1. AlB2-type TiB2 (space group P6/mmm): SevenNet-0 (machine-learned potential) cell volume 25.77 Å³, number of atoms in the cell 3
2. WBa3O6 (space group Fm-3m): MACE-MPA-0 (machine-learned potential) unit-cell volume (40 atoms) 722.3 Å³, volume per atom 18.06 Å³
3. Nb2Ta2AsP3 (space group Cm): PET-OMat-S (machine-learned potential) cell volume (16 atoms) 263.2 Å³
4. Sn2Se3Te (space group R3m): r2SCAN+rVV10 cell volume (hexagonal axes) 477.3 Å³, number of formula units Z 3
5. Au2Ca3Ge4 (space group C2/m): r2SCAN unit cell volume (18 atoms) 410.9 Å³
6. AuBa2I (space group R3m): r2SCAN+rVV10 cell volume (hexagonal axes) 492.6 Å³, number of formula units Z 3
7. SnCu2GeO6 (space group Pmm2): r2SCAN+D3(BJ) unit-cell volume 118.7 Å³, number of formula units Z 1
8. AlCeSi2 (space group P-3m1): r2SCAN volume of the unit cell (8 atoms) 166.7 Å³, volume per atom 20.84 Å³
9. ZnAgLa2 (space group P4/mmm): PET-OMat-S (machine-learned potential) conventional cell volume 109.2 Å³, number of atoms in the cell 4
10. TaVN2 (space group P4/mmm): PBE (remark: not the ground state) unit cell volume 39.94 Å³, number of formula units Z 1
11. In4Co3FeTi8 (space group P1): r2SCAN+rVV10 volume of the unit cell 263.6 Å³, number of formula units Z 1
12. PbKF3 (space group R3c): r2SCAN+rVV10 unit cell volume (hexagonal axes, Z = 6) 556.5 Å³, volume per atom 18.55 Å³
13. Al2C (space group P63/mmc): TM unit cell volume (6 atoms) 77.35 Å³
14. PPbF7 (space group P-1): LDA conventional cell volume 208.0 Å³, number of atoms in the cell 18
15. CaSeHBr (space group P63mc): r2SCAN+rVV10 conventional cell volume 210.2 Å³, number of atoms in the cell 8
16. Mg3RhIn (space group C2/m): r2SCAN unit-cell volume (Z = 4) 405.6 Å³, volume per atom 20.28 Å³